Simulation summary

## Pr6MoO12 in R-3
r²SCAN results
remark: 4f levels left out
convex hull distance ΔE_hull: 14 meV atom⁻¹
density: 6.35 g/cm^3

## CsHo₂Ag₃Te₅ in #63
r²SCAN+rVV10 results
remark: 4f levels left out
convex hull distance ΔE_hull: 0.0 meV atom⁻¹
density: 7.02 g/cm^3
formation energy with SOC: -1.023 eV atom⁻¹

## AgPb2HCl6 in P21/c
r²SCAN+rVV10 results
convex hull distance ΔE_hull: 43 meV atom⁻¹
cohesive energy (E_coh): 3.05 eV atom⁻¹
density: 5.36 g/cm^3
formation energy with SOC: -1.031 eV atom⁻¹

## SrCuSbS₃ in #55
r²SCAN results
convex hull distance ΔE_hull: 3 meV atom⁻¹
cohesive energy (E_coh): 3.90 eV atom⁻¹
density: 4.34 g/cm^3
formation energy with SOC: -1.046 eV atom⁻¹

## CsLiCd2Br6 in C2/c
r²SCAN+rVV10 results
convex hull distance ΔE_hull: 59 meV atom⁻¹
cohesive energy (E_coh): 2.75 eV atom⁻¹
density: 4.23 g/cm^3

## CsPb(BF4)Cl2 in P-4m2
r²SCAN results
convex hull distance ΔE_hull: 21 meV atom⁻¹
cohesive energy (E_coh): 4.38 eV atom⁻¹
density: 4.14 g/cm^3
formation energy with SOC: -2.582 eV atom⁻¹

## LiIn5I6 in C2/m
r²SCAN+rVV10 results
convex hull distance ΔE_hull: 56 meV atom⁻¹
cohesive energy (E_coh): 2.57 eV atom⁻¹
density: 5.13 g/cm^3
formation energy with SOC: -0.591 eV atom⁻¹

## InSnCl₃ in #161
r²SCAN+rVV10 results
convex hull distance ΔE_hull: 56 meV atom⁻¹
cohesive energy (E_coh): 3.12 eV atom⁻¹
density: 3.82 g/cm^3
formation energy with SOC: -1.104 eV atom⁻¹